- ScAsS (space group Pnma, orthorhombic), (1 0 1) surface plane, Sc-terminated, with S beneath: DFT (r2SCAN) specific surface energy 0.89 J m⁻²
- AgCuIn₂Te₂Se₂ (space group C2, monoclinic): r2SCAN+rVV10 ΔE_hull 26 meV per atom, energy of cohesion 3.28 eV atom⁻¹, crystallographic density Dx 5.91 g/cm³, formation energy per atom including spin-orbit coupling -0.401 eV atom⁻¹
- YAgTeSe (space group Cmm2, orthorhombic): r2SCAN+rVV10 B/G ratio 2.15, vl 3.71 km s⁻¹, transverse wave speed cT 1.99 km s⁻¹, average sound velocity 2.22 km s⁻¹, Debye temperature (ΘD) 222 K, lower limit of lattice thermal conductivity 0.48 W m-1 K-1
- CaY₂O₄ (space group Cmcm, orthorhombic), calcium-on-yttrium antisite defect (Ca(Y)), in the growth regime where the defect forms most readily: r2SCAN with HSE06 band edges (remark: further charges may be stable) formation energy E_f of the defect with charge 0 for a Fermi level at the top of the valence band 1.27 eV, formation energy E_f of the defect with charge -1 for a Fermi level at the top of the valence band 2.23 eV
- Na₃AuO (space group Pm3̄m, cubic): WC computed minimum vertical band gap 1.016 eV
- Nd2AlGe6 (space group C2/m): DFT (r2SCAN) elastic modulus c11 126 GPa, elastic modulus c12 72.6 GPa, elastic modulus c13 42.6 GPa, elastic modulus c22 124 GPa, elastic modulus c23 38.6 GPa, elastic modulus c33 156 GPa
- HfWAg (space group P4/nmm): PET-OMAD-S (machine-learned potential) enthalpy of formation -0.06 eV atom⁻¹
- Ru/Ga₂AsSb(110) contact: r2SCAN with HSE06 band edges (remark: this method failed a lab check: a barrier's change between two contacts on one III–V crystal; this method failed a lab check: a barrier's change between two nitrides or other such compounds on Si or Ge) hole Schottky barrier 0.49 eV
- Zn2CoWO6 (space group R3): r2SCAN+U elastic modulus c15 0.9 GPa
- Al₂GeO₄ (space group Ama2, orthorhombic): DFT (r2SCAN) principal EFG component Vzz at the Al site -2.35 ×10²¹ V/m², asymmetry parameter of the electric field gradient at Al 0.46, magnitude of CQ(Al) 8.33 MHz, frequency of the uppermost Al NQR line 2.40 MHz, principal EFG component Vzz at the Ge site -17.7 ×10²¹ V/m², asymmetry parameter of the electric field gradient at Ge 0.20
- ScSbTe₃ (space group Pnma, orthorhombic), (1 0 2) surface plane, Te-terminated, with Sc beneath, from the bulk band edges: r2SCAN+rVV10 surface ionization potential (IP) 5.07 eV
- Mg₂ZrCo (space group P4mm, tetragonal): DFT (r2SCAN) elastic modulus c11 131 GPa, elastic modulus c12 34.7 GPa, elastic modulus c13 39.7 GPa, elastic modulus c33 85.4 GPa, elastic modulus c44 58.4 GPa, elastic modulus c66 44.2 GPa
- ZnAlSbTe (space group R3m, rhombohedral): r2SCAN+rVV10 me* 0.17 m_e
- ScHfZrCu (space group P4mm, tetragonal): DFT (r2SCAN) absorption cross section per particle volume (C_abs/V) for a small sphere immersed in water, 400 to 700 nm 17 μm²/μm³, absorption cross section per particle volume (C_abs/V) for a small sphere immersed in water, 700 to 1350 nm 5.1 μm²/μm³
- MgCoGe2O6 (space group C2/c): hybrid DFT (HSE06) computed E_gap 3.18 eV
- Fr2BeTe2 (space group Ibam): r2SCAN+rVV10 me* 0.23 m_e
- ZrIr3 on AlGaN2(0001): DFT (r2SCAN) interface energy per unit area 1.53 J m⁻²
- Pb₄SnSe₅ (space group C2/m, monoclinic), (1 0 0) surface plane, 18.6-Å-thick slab: r2SCAN-L surface electron affinity χ 3.74 eV
- HfPdZn₄ (space group P4/mmm, tetragonal): DFT-PBEsol density of states N(E) averaged over approximately EF ± 0.2 eV 0.450 states/eV per atom, directionally averaged bare plasma frequency 5.481 eV, in-plane Drude plasma frequency 6.089 eV, Drude plasma energy ħω_p along the c axis 3.998 eV, orientation-averaged ρλ product 10.51 10⁻¹⁶ Ω m², (ρλ)_ab 8.490 10⁻¹⁶ Ω m²
- MnCrTi(PO4)3 (space group R3c), at 600 K: r2SCAN+U phononic part of the thermal conductivity for heat flow along the crystallographic a axis 2.1 W m-1 K-1, κL,b 2.1 W m-1 K-1, lattice thermal conductivity along the c axis 1.9 W m-1 K-1
- Ta₂Rh₂Au (space group P4/mbm, tetragonal): DFT (r2SCAN) density of states at the Fermi energy 0.69 per eV per atom
- LuPo (space group Fm-3m): r2SCAN+rVV10 (remark: elastically unstable) elastic modulus c11 159 GPa, elastic modulus c12 14.9 GPa, elastic modulus c44 -5.7 GPa
- Ir5Al4Ge (space group P4/mmm), +2% uniaxial strain along [110]: MACE-MPA-0 (machine-learned potential) lowest optical-branch frequency at the BZ center (negative for an imaginary mode) 34.23 cm^-1
- spinel LiTi2O4 (space group Fd-3m): revPBE computed E_gap 0.00 eV
- Ca₂SnO₄ (space group Pbam, orthorhombic): DD-r2SCANH computed largest gap near EF 5.762 eV, computed occupied-unoccupied gap 5.762 eV; vs measured: band gap = 5.05 eV
- HfN (space group P-62m): hybrid DFT (HSE06) lowest optical-branch frequency at the BZ center (negative for an imaginary mode) 108.0 cm^-1
- YSi3N5 (space group P212121), Y vacancy: hybrid DFT (HSE06) E(2-/3-) - E_VBM 1.74 eV, E_CBM - E(2-/3-) 3.41 eV
- WPt (space group P4/nmm, tetragonal): DFT (LDA) density of states N(E) averaged over approximately EF ± 0.2 eV 0.546 states/eV per atom, Fermi-surface average of vF 5.452 10⁵ m/s
- La2Pd6Si (space group Immm): DFT (r2SCAN) reflectance trough wavelength 480 nm, reflectivity at the dip 43 %
- CuZn₃InS₅ (space group C222₁, orthorhombic): DFT (r2SCAN) crystallographic density Dx 4.40 g/cm³, signed distance to the hull of all other phases (positive above) 3 meV per atom, energy of cohesion 3.38 eV atom⁻¹
- BaRh2B2N (space group I4/mmm): DFT (r2SCAN) per-atom electron population of the occupied N(2p) states 4.2, occupied N 2p band center relative to the Fermi level -4.79 eV
- BiRuF₆ (space group R3̄, rhombohedral): hybrid DFT (HSE06) clamped-ion dielectric permittivity ε(∞) 2.92, real part of the refractive index 1.71, birefringence 0.046, normal-incidence reflectivity from ε∞ 0.068, electronic polarizability 11.2 Å³ per formula unit